Simulation summary

In4AlAs4Sb (R3m); mBEEF; mean atomic volume: 29 Å^3/atom